Computed values

Crystal  Symmetry  Theory  Result  observed
Al1 Fr2 O12 Te3  R-3m  DFT-r2SCAN  E<sub>hull</sub> 16 meV/atom; density of states at the Fermi energy 0.30 per eV per atom; band value of the electronic specific heat coefficient 13.0 mJ/(mol K²); mass per unit volume 6.71 g/cc; E<sub>form</sub> (SOC) -1.492 eV per atom  -
La2YMg3  P4/mmm  DFT-r2SCAN  E<sub>hull</sub> 8 meV/atom; atomisation energy per atom 2.97 eV per atom; density of states at the Fermi energy 1.09 per eV per atom; band value of the electronic specific heat coefficient 15.48 mJ/(mol K²); mass per unit volume 4.04 g/cc  -
Co2 Ir1  Cm  DFT-r2SCAN  E<sub>hull</sub> 22 meV/atom; atomisation energy per atom 5.50 eV per atom; density of states at the Fermi energy 0.78 per eV per atom; band value of the electronic specific heat coefficient 5.52 mJ/(mol K²); mass per unit volume 14.09 g/cc; E<sub>form</sub> (SOC) 0.015 eV per atom  -
tetragonal V<sub>5</sub>Si<sub>3</sub>  -  DFT-r2SCAN  E<sub>hull</sub> 0.0 meV/atom; atomisation energy per atom 5.29 eV per atom; density of states at the Fermi energy 0.58 per eV per atom; band value of the electronic specific heat coefficient 10.88 mJ/(mol K²); mass per unit volume 5.48 g/cc  density 5.32 g/cm³
Mn3FeTe6  R3  DFT-r2SCAN  E<sub>hull</sub> 72 meV/atom; atomisation energy per atom 3.12 eV per atom; density of states at the Fermi energy 0.38 per eV per atom; band value of the electronic specific heat coefficient 9.1 mJ/(mol K²); mass per unit volume 6.29 g/cc; E<sub>form</sub> (SOC) -0.318 eV per atom  -
LiTh2Ir4Si3  P-4m2  DFT-r2SCAN  E<sub>hull</sub> 1 meV/atom; atomisation energy per atom 6.65 eV per atom; density of states at the Fermi energy 0.55 per eV per atom; band value of the electronic specific heat coefficient 13.0 mJ/(mol K²); mass per unit volume 12.76 g/cc; E<sub>form</sub> (SOC) -1.049 eV per atom  -
Ga3 Hf1  I4/mmm  DFT-r2SCAN  E<sub>hull</sub> 0.0 meV/atom; atomisation energy per atom 4.13 eV per atom; density of states at the Fermi energy 0.23 per eV per atom; band value of the electronic specific heat coefficient 2.12 mJ/(mol K²); mass per unit volume 9.64 g/cc; E<sub>form</sub> (SOC) -0.409 eV per atom  -
LaAgZn2  Fm-3m  DFT-r2SCAN  E<sub>hull</sub> 88 meV/atom; atomisation energy per atom 2.69 eV per atom; density of states at the Fermi energy 0.37 per eV per atom; band value of the electronic specific heat coefficient 3.52 mJ/(mol K²); mass per unit volume 7.58 g/cc  -
I6 Mn1 Rb1 Tl2  P1  r²SCAN+U+rVV10  E<sub>hull</sub> 101 meV/atom; density of states at the Fermi energy 0.17 per eV per atom; band value of the electronic specific heat coefficient 3.9 mJ/(mol K²); mass per unit volume 5.25 g/cc; E<sub>form</sub> (SOC) -0.769 eV per atom  -
Ca2 Cu2 Sn1  Immm  DFT-r2SCAN  E<sub>hull</sub> 71 meV/atom; atomisation energy per atom 3.43 eV per atom; density of states at the Fermi energy 0.29 per eV per atom; band value of the electronic specific heat coefficient 3.40 mJ/(mol K²); mass per unit volume 4.95 g/cc; E<sub>form</sub> (SOC) -0.389 eV per atom  -
Mg2NiPt  Fm-3m  DFT-r2SCAN  E<sub>hull</sub> 46 meV/atom; atomisation energy per atom 3.97 eV per atom; density of states at the Fermi energy 0.34 per eV per atom; band value of the electronic specific heat coefficient 3.24 mJ/(mol K²); mass per unit volume 8.55 g/cc; E<sub>form</sub> (SOC) -0.510 eV per atom  -
K1 Pd2 Sb2  C2/m  r²SCAN+rVV10  E<sub>hull</sub> 1 meV/atom; atomisation energy per atom 3.59 eV per atom; density of states at the Fermi energy 0.35 per eV per atom; band value of the electronic specific heat coefficient 4.10 mJ/(mol K²); mass per unit volume 6.75 g/cc; E<sub>form</sub> (SOC) -0.503 eV per atom  -
As3 C3 Hf2 Ta4  C2/c  DFT-r2SCAN  E<sub>hull</sub> 0.0 meV/atom; atomisation energy per atom 7.18 eV per atom; density of states at the Fermi energy 0.22 per eV per atom; band value of the electronic specific heat coefficient 6.2 mJ/(mol K²); mass per unit volume 12.69 g/cc; E<sub>form</sub> (SOC) -0.844 eV per atom  -
Ca3 Ge4 Sr2  P2<sub>1</sub>/c  DFT-r2SCAN  E<sub>hull</sub> 20 meV/atom; atomisation energy per atom 3.54 eV per atom; density of states at the Fermi energy 0.82 per eV per atom; band value of the electronic specific heat coefficient 17.37 mJ/(mol K²); mass per unit volume 3.89 g/cc  -
Co2 Pd1 Zr2  P4/mbm  DFT-r2SCAN  E<sub>hull</sub> 85 meV/atom; atomisation energy per atom 5.35 eV per atom; density of states at the Fermi energy 0.60 per eV per atom; band value of the electronic specific heat coefficient 7.05 mJ/(mol K²); mass per unit volume 8.44 g/cc  -
HgIn4Te2Se  P2/m  r²SCAN+rVV10  E<sub>hull</sub> 48 meV/atom; atomisation energy per atom 2.72 eV per atom; density of states at the Fermi energy 0.37 per eV per atom; band value of the electronic specific heat coefficient 7.04 mJ/(mol K²); mass per unit volume 7.46 g/cc; E<sub>form</sub> (SOC) -0.347 eV per atom  -
Sc3PtGa2  P4/mmm  DFT-r2SCAN  E<sub>hull</sub> 46 meV/atom; atomisation energy per atom 4.78 eV per atom; density of states at the Fermi energy 0.35 per eV per atom; band value of the electronic specific heat coefficient 4.98 mJ/(mol K²); mass per unit volume 7.08 g/cc; E<sub>form</sub> (SOC) -0.866 eV per atom  -
Ba3Pt4Bi4  P-1  r²SCAN+rVV10  E<sub>hull</sub> 31 meV/atom; atomisation energy per atom 4.52 eV per atom; density of states at the Fermi energy 0.51 per eV per atom; band value of the electronic specific heat coefficient 13.3 mJ/(mol K²); mass per unit volume 10.61 g/cc; E<sub>form</sub> (SOC) -0.691 eV per atom  -
TaGaAl  Cmcm  DFT-r2SCAN  E<sub>hull</sub> 66 meV/atom; atomisation energy per atom 5.07 eV per atom; density of states at the Fermi energy 0.28 per eV per atom; band value of the electronic specific heat coefficient 2.01 mJ/(mol K²); mass per unit volume 9.58 g/cc; E<sub>form</sub> (SOC) -0.276 eV per atom  -
Ga4 Rh5 Ta1  P4/mmm  DFT-r2SCAN  E<sub>hull</sub> 16 meV/atom; atomisation energy per atom 5.36 eV per atom; density of states at the Fermi energy 0.33 per eV per atom; band value of the electronic specific heat coefficient 7.8 mJ/(mol K²); mass per unit volume 11.63 g/cc; E<sub>form</sub> (SOC) -0.705 eV per atom  -
Cu8 Ga2 Si1  C2/m  DFT-r2SCAN  E<sub>hull</sub> 33 meV/atom; atomisation energy per atom 3.84 eV per atom; density of states at the Fermi energy 0.25 per eV per atom; band value of the electronic specific heat coefficient 6.5 mJ/(mol K²); mass per unit volume 8.46 g/cc  -
Al1 W1  Fd-3m  DFT-r2SCAN  E<sub>hull</sub> 78 meV/atom; atomisation energy per atom 5.85 eV per atom; density of states at the Fermi energy 0.18 per eV per atom; band value of the electronic specific heat coefficient 0.84 mJ/(mol K²); mass per unit volume 11.64 g/cc; E<sub>form</sub> (SOC) -0.051 eV per atom  -
Au4 Ca2 Pt3  Fmmm  DFT-r2SCAN  E<sub>hull</sub> 2 meV/atom; atomisation energy per atom 4.54 eV per atom; density of states at the Fermi energy 0.28 per eV per atom; band value of the electronic specific heat coefficient 5.94 mJ/(mol K²); mass per unit volume 14.15 g/cc; E<sub>form</sub> (SOC) -0.650 eV per atom  -
LaCuGa4  Cmcm  DFT-r2SCAN  E<sub>hull</sub> 81 meV/atom; atomisation energy per atom 3.65 eV per atom; density of states at the Fermi energy 0.33 per eV per atom; band value of the electronic specific heat coefficient 4.68 mJ/(mol K²); mass per unit volume 7.09 g/cc  -